Mg₁₅Ti₂O₁₄NF₄ [P3̄m1]; r2SCAN meta-GGA; smallest unscreened plasma frequency for any polarisation direction: 0.00 eV; largest principal plasma frequency: 2.51 eV; plasma frequency ωp along a: 2.51 eV; unscreened plasma frequency along b: 2.51 eV; intraband plasma frequency for c-axis polarisation: 0.00 eV; rms Fermi velocity: 6.19 10⁵ m/s
Sc₄Se₃S₂ [C2/m]; r2SCAN+rVV10; smallest unscreened plasma frequency for any polarisation direction: 2.96 eV; largest principal plasma frequency: 3.50 eV; plasma frequency ωp along a: 3.11 eV; unscreened plasma frequency along b: 3.39 eV; intraband plasma frequency for c-axis polarisation: 3.09 eV; rms Fermi velocity: 4.67 10⁵ m/s